When NiO6Sr2Te (space group P21/c) is calculated with r2SCAN+U, the principal EFG component V_zz at the Sr site is -3.66 ×10²¹ V/m², the asymmetry parameter η of the Sr EFG tensor is 0.47, the absolute value of the nuclear quadrupole coupling constant of strontium is 27.0 MHz, the highest Sr NQR frequency is 4.41 MHz, the principal EFG component V_zz at the Ni site is 0.199 ×10²¹ V/m² and the asymmetry parameter η of the Ni EFG tensor is 0.84.

We ran r2SCAN+U+rVV10 on Br2Ca3Cu2O4 (space group I4/mmm) and found that its principal EFG component V_zz at the Cu site is -5.76 ×10²¹ V/m², its asymmetry parameter η of the Cu EFG tensor is 0.00, its absolute value of the nuclear quadrupole coupling constant of copper is 30.7 MHz, its highest Cu NQR frequency is 15.3 MHz, its principal EFG component V_zz at the O site is 9.99 ×10²¹ V/m² and its asymmetry parameter η of the O EFG tensor is 0.31.

When BaAgAl intermetallic (space group C2/m) is calculated with r2SCAN meta-GGA, the principal EFG component V_zz at the Al site is 1.87 ×10²¹ V/m², the asymmetry parameter η of the Al EFG tensor is 0.23, the absolute value of the nuclear quadrupole coupling constant of aluminum is 6.63 MHz and the highest Al NQR frequency is 1.97 MHz.

When Y2Ir2Cu intermetallic (space group Immm) is calculated with r2SCAN meta-GGA, the principal EFG component V_zz at the Y site is -7.68 ×10²¹ V/m², the asymmetry parameter η of the Y EFG tensor is 0.70, the principal EFG component V_zz at the Cu site is 6.20 ×10²¹ V/m², the asymmetry parameter η of the Cu EFG tensor is 0.16, the absolute value of the nuclear quadrupole coupling constant of copper is 33.0 MHz and the highest Cu NQR frequency is 16.6 MHz.